Computed values

DFT (r2SCAN) gives hexagonal K₃InSi₂O₇ in P6₃/mmc, No. 194 an average electron effective mass of 0.47 m_0.

DFT (r2SCAN) predicts that Sr2Al2SiO7 in P21 (at 600 K) has an a-axis lattice thermal conductivity of a single 100 nm grain of 1.4 W/m-K, a grain-interior phonon thermal conductivity parallel to b at 100 nm grain size of 2.3 W/m-K and a lattice contribution to the thermal conductivity along c within one grain of size 100 nm of 2.1 W/m-K.

DFT (r2SCAN) gives trigonal SrPt₂ZnSi₂ in P-3m1, No. 164 a bare intraband plasma frequency ħω_p of 6.01 eV, a lowest bare plasma energy over all polarisations of 1.30 eV, a lowest bulk plasmon energy of 15.49 eV, a Q_LSP (−ε′/ε″) at 633 nm of 0.32 and a solar absorptance at zero transmittance of 38 %.

DFT (r2SCAN) gives monoclinic Ba₂B₂O₅ in P2₁/c, No. 14 a G of 20.3 GPa, an elastic modulus of 54.8 GPa, a transverse contraction ratio of 0.35, a mass density of 4.31 g/cm3, a hydrostatic bulk modulus of 59.1 GPa and an elastic anisotropy (universal index) of 1.1.